Simulation summary

Q: What does r2SCAN give for NO3Sc4 in #221?
A: The average net Bader charge per Sc atom is 1.69 e, the average net Bader charge per O atom is -1.57 e and the average net Bader charge per N atom is -2.04 e.

Q: What does r2SCAN give for Ti10NiSnSb4 in I422?
A: The average net Bader charge per Ti atom is 0.98 e, the average net Bader charge per Ni atom is -1.52 e, the average net Bader charge per Sn atom is -1.38 e and the average net Bader charge per Sb atom is -1.73 e.

Task: estimate the r2SCAN result for Hf2Ni9Sn in #123.
Answer: average net Bader charge per Hf atom 1.60 e, average net Bader charge per Ni atom -0.42 e and average net Bader charge per Sn atom 0.56 e

Task: estimate the r2SCAN result for Li3PdSc3O8 in R-3m.
Answer: average net Bader charge per Li atom 0.91 e, average net Bader charge per Pd atom 1.38 e, average net Bader charge per Sc atom 2.06 e and average net Bader charge per O atom -1.28 e

Task: estimate the r2SCAN result for HfCu5Au6 in Immm.
Answer: average net Bader charge per Hf atom 1.93 e, average net Bader charge per Cu atom 0.31 e and average net Bader charge per Au atom -0.58 e

Task: estimate the r2SCAN+rVV10 result for K2LaCeTe4 in P2/m.
Answer: average net Bader charge per K atom 0.80 e, average net Bader charge per La atom 1.76 e, average net Bader charge per Ce atom 1.72 e and average net Bader charge per Te atom -1.27 e

Q: What does r2SCAN+rVV10 give for Cs2Ga6Ge3S14 in P-3m1?
A: The average net Bader charge per Cs atom is 0.84 e, the average net Bader charge per Ga atom is 1.29 e, the average net Bader charge per Ge atom is 1.01 e and the average net Bader charge per S atom is -0.89 e.

Task: estimate the r2SCAN+rVV10 result for C5H4NI in Fdd2.
Answer: average net Bader charge per C atom 0.16 e, average net Bader charge per H atom 0.07 e, average net Bader charge per N atom -1.31 e and average net Bader charge per I atom 0.20 e

Task: estimate the r2SCAN+rVV10 result for BrCl3H2U2 in #156.
Answer: average net Bader charge per U atom 1.97 e, average net Bader charge per H atom -0.59 e, average net Bader charge per Br atom -0.64 e and average net Bader charge per Cl atom -0.71 e

Task: estimate the r2SCAN result for In9Mg3Sr in #12.
Answer: average net Bader charge per Sr atom 1.38 e, average net Bader charge per Mg atom 1.44 e and average net Bader charge per In atom -0.63 e

Task: estimate the r2SCAN result for thallium mononitrate-II.
Answer: average net Bader charge per Tl atom 0.88 e, average net Bader charge per N atom 0.89 e and average net Bader charge per O atom -0.59 e

Task: estimate the r2SCAN+rVV10 result for C4H10O in P1.
Answer: average net Bader charge per C atom 0.14 e, average net Bader charge per H atom 0.07 e and average net Bader charge per O atom -1.20 e

Task: estimate the r2SCAN+rVV10 result for BiFr2Na in #194.
Answer: average net Bader charge per Fr atom 0.58 e, average net Bader charge per Na atom 0.74 e and average net Bader charge per Bi atom -1.91 e

Task: estimate the r2SCAN result for Al3RuSc4 in #123.
Answer: average net Bader charge per Sc atom 1.37 e, average net Bader charge per Ru atom -1.88 e and average net Bader charge per Al atom -1.20 e

Task: estimate the r2SCAN result for Mg2Sr3Zn9 in #71.
Answer: average net Bader charge per Sr atom 1.30 e, average net Bader charge per Mg atom 1.42 e and average net Bader charge per Zn atom -0.75 e

Q: What does r2SCAN give for Be2F7Li2Rb in #14?
A: The average net Bader charge per Rb atom is 0.93 e, the average net Bader charge per Li atom is 0.91 e, the average net Bader charge per Be atom is 1.78 e and the average net Bader charge per F atom is -0.90 e.